DFT results

trigonal Al2B2N3P (P3m1) / PBE / conventional cell volume (Z = 1) 79.84 Å³
PbCd3S4 (I-42m) / PBEsol / conventional cell volume (Z = 2) 430.8 Å³ / volume per atom 26.93 Å³
rhombohedral B4NPSb2 (R3m) / r2SCAN / conventional cell volume (hexagonal axes, Z = 3) 326.6 Å³
orthorhombic IrNi6Pd5 (Pmm2) / PBEsol / conventional cell volume (12 atoms) 151.4 Å³
tetragonal In3RhSc4 (P4/mmm) / revTPSS / conventional cell volume (Z = 1) 163.2 Å³ / volume per atom 20.40 Å³
tetragonal NbO6Pb2Zr (P4/mmm) / r2SCAN / conventional cell volume 138.9 Å³ / number of atoms in the cell 10
tetragonal AlAu2CaGa (I-4m2) / MS0 / conventional cell volume 200.1 Å³ / number of atoms in the cell 10
NaSr2InI6 (R3) / PBEsol / conventional cell volume (hexagonal axes) 1300 Å³ / number of formula units Z 3 / volume per atom 43.35 Å³
Ru2PtNiSi8 (R3m) / PBE / conventional cell volume (hexagonal axes) 541.4 Å³ / number of formula units Z 3 / volume per atom 15.04 Å³
monoclinic ordered La2Ru2Al0.5Ga0.5 (C2) / PET-OMat-S (machine-learned potential) / conventional cell volume 444.1 Å³ / number of atoms in the cell 20
cuprite (Cu2O) / vdW-DF3-opt1 / conventional cell volume 76.02 Å³ / number of formula units Z 2
rhombohedral CaF6Mn (R-3m) / r2SCAN / conventional cell volume (hexagonal axes) 275.1 Å³ / number of formula units Z 3 / volume per atom 11.46 Å³
fcc Cu / PBEsol / conventional cell volume 44.88 Å³ / number of atoms in the cell 4
trigonal AuCuPdSn2 (P3m1) / r2SCAN / conventional cell volume 94.30 Å³ / number of formula units Z 1
tetragonal AgAsCa (I4/mmm) / r2SCAN / conventional cell volume 266.5 Å³ / number of formula units Z 4
tetragonal Ag7Fe (I4/mmm) / SevenNet-0 (machine-learned potential) / conventional cell volume 280.7 Å³ / number of formula units Z 2 / volume per atom 17.54 Å³
hexagonal LuNiPb (P-62m) / HSE06 / conventional cell volume (Z = 3) 179.6 Å³
tetragonal Au2InRh (I-4m2) / r2SCAN / conventional cell volume (Z = 2) 136.4 Å³
tetragonal O5V2 (P4_2/m) / r²SCAN+U+rVV10 / conventional cell volume (Z = 2) 155.3 Å³ / volume per atom 11.09 Å³
trigonal ordered VS0.5Se1.5 (P3m1) / PBE+D3(BJ) / conventional cell volume 108.6 Å³ / number of atoms in the cell 6
simple cubic Si / LDA / conventional cell volume 15.74 Å³ / number of atoms in the cell 1
Cd2GeSe4 (P1) / r2SCAN / conventional cell volume 394.5 Å³ / number of formula units Z 2 / volume per atom 28.18 Å³
orthorhombic ordered W0.5Mo0.5S2 (Cmmm) / r2SCAN / conventional cell volume 221.5 Å³ / number of atoms in the cell 12
monoclinic AsSbSr3 (P2_1/c) / r²SCAN+rVV10 / conventional cell volume 702.2 Å³ / number of formula units Z 4
Cu2ZrBr3Cl3 (R3) / r²SCAN+D4 / conventional cell volume (hexagonal axes, 27 atoms) 679.6 Å³ / volume per atom 25.17 Å³
ZrFeSb (F-43m) / r2SCAN / conventional cell volume 235.1 Å³ / number of atoms in the cell 12
AlPb2NbO6 (Pmm2) / PBE / conventional cell volume (10 atoms) 127.0 Å³
cubic LaO3V (Pm-3m) / PBEsol / conventional cell volume 56.70 Å³ / number of formula units Z 1
Cd2ZnS3 (P3m1) / Stillinger-Weber (force field) / conventional cell volume 137.9 Å³ / number of formula units Z 1 / volume per atom 22.99 Å³
tetragonal AgAl4CoNi2 (P4/mmm) / PBEsol / conventional cell volume 101.0 Å³ / number of atoms in the cell 8
tetragonal AgHfZr4 (P4/mmm) / r2SCAN / conventional cell volume 132.4 Å³ / number of formula units Z 1
Sn2I3Cl (C2/m) / r²SCAN+rVV10 / conventional cell volume 879.4 Å³ / number of formula units Z 4 / volume per atom 36.64 Å³